DFT results

## TaMo (Cmmm, #65), fixed WMo cell
PBEsol results
average distance from each atom to its closest neighbor: 2.720 Å
average nearest-neighbor distance at the 8-coordinate Ta site: 2.721 Å

## Ge4ScBi3Te10 (Pm, #6), (001) in-plane biaxial strain of +1.5%, no out-of-plane cell relaxation
PBEsol results
remark: doubtful
energy relative to the unstrained structure: 4.364 meV/atom

## CaY2HfO6 (Cm, #8)
HSE06 results
formation energy: -3.49 eV per atom

## BaPb2As2O8 (P1, #1)
SevenNet-0 (machine-learned potential) results
mixing energy relative to Pb3As2O8 and Ba3As2O8 in the C2 structure: 3.88 meV/atom

## AgAuIn2Se4 (Pc)
r²SCAN+rVV10 results
mass per unit volume: 6.48 g/cm3
energy above the convex hull of competing phases: 44 meV/atom
E_coh per atom: 3.32 eV per atom

## ScNiGa (Pnma, #62)
r2SCAN results
average volume per atom: 15.5 Å³ per atom

## AuLi (P63/mmc, #194)
PBE results
remark: doubtful
average vF: 7.869 10⁵ m/s

## BaPbS2 (R-3m, #166)
G0W0 with spin-orbit coupling results
calculated energy band gap: 2.43 eV

## Li2MgZnAs2 (P-4m2, #115)
PBEsol+D3 results
mixing energy relative to LiZnAs and LiMgAs in the F-43m structure: 16.09 meV/atom

## RbNi2P2 (I4/mmm)
r2SCAN results
average volume per atom: 19.6 Å³ per atom

## HBO2 (Cc, #9), gap: G0W0
the Bethe-Salpeter equation (on r²SCAN's bands) results
Bethe-Salpeter binding energy Eb of the first singlet exciton: 0.998 eV
energy of the first bright exciton relative to the lowest singlet exciton: 0.000 meV
total oscillator strength per unit volume of the lowest-energy bright exciton: 2.20 per nm³
singlet–triplet energy gap ΔEST: 211.9 meV

## Li4TaO4F (C2/m, #12)
HSE06 results
calculated direct band gap: 4.23 eV

## CaPdBr6 (R-3, #148)
r²SCAN+rVV10 results
mass per unit volume: 4.62 g/cm3
E_coh per atom: 2.91 eV per atom

## Pt3Al5Si (P3m1, #156)
r2SCAN results
α_sol (flat surface): 22 %
quasi-static Q_LSPR (−ε1/ε2) at 633 nm: 3.38
633 nm reflectivity: 87 %
light transmittance τv of a layer of thickness 10 nm under daylight illumination: 60 %
polarised reflectance contrast ΔR at 633 nm: 2 points
intermediate principal plasma energy normalized to the largest: 1

## Ba2BeSe2F2 (Ibam, #72)
r²SCAN+rVV10 results
magnetic moment per atom: 0.00 Bohr magnetons per atom

## w-BN (P63mc, #186), ε_biax = -1% in the (10-10) plane
GW (G₀W₀@PBE) results
calculated energy band gap: 6.81 eV
expt.: unstrained BN (phase not stated): band gap = 6.4 eV (300 K, indirect)

## half-Heusler NbCoSn
GW (G₀W₀@PBE) results
calculated direct band gap: 1.390 eV

## Bi2SnSe4 (R-3m)
r²SCAN+rVV10 results
remark: without LO-TO splitting
highest phonon wavenumber at q = 0 (without LO–TO splitting): 179 1/cm

## La4Pt3 (I-43d, #220)
r²SCAN, from the Fermi surface results
average plasma frequency ωp: 1.99 eV

## Janus SnSSe (P3m1), sheet, 1 layer
r²SCAN+D3(BJ) results
cleaving energy: 0.29 J m-2

## Au2Sc5F21 (P-1, #2)
r²SCAN+rVV10 results
mass per unit volume: 3.89 g/cm3
E_coh per atom: 5.05 eV per atom

## Si4H11Cl3 (P1, #1)
r²SCAN+D4 results
mass per unit volume: 1.29 g/cm3

## La2Co15Ni2 (R-3m, #166)
r2SCAN results
mass per unit volume: 8.48 g/cm3
energy above the convex hull of competing phases: 52 meV/atom
E_coh per atom: 4.64 eV per atom
electronic DOS g(EF): 0.87 per eV per atom

## YPd2Sn (Fm-3m)
PBEsol results
incompressibility: 125 GPa

## LaMn4Al8 (I4/mmm)
r2SCAN results
mass per unit volume: 4.54 g/cm3
energy above the convex hull of competing phases: 17 meV/atom
E_coh per atom: 3.85 eV per atom
electronic DOS g(EF): 0.34 per eV per atom

## Ru3Mo (Pm-3m)
AM05 results
remark: doubtful
average vF: 5.126 10⁵ m/s

## MgCd3O4 (P3m1)
PBE+D3(BJ) results
average volume per atom: 15.5 Å³ per atom

## infinite-layer CaCuO2
PBEsol results
lowest optical phonon frequency at Γ (imaginary shown as negative): 114.6 1/cm

## KLuMo2O8 (P-3m1, #164)
r2SCAN results
formation energy: -2.60 eV per atom

## KAcTe2 (P63/mmc)
PBEsol results
average volume per atom: 40.9 Å³ per atom

## Al3BO6 (Cm, #8)
r2SCAN results
calculated direct band gap: 5.89 eV

## Tc2Pd4N (P3m1, #156)
r2SCAN results
average volume per atom: 13.3 Å³ per atom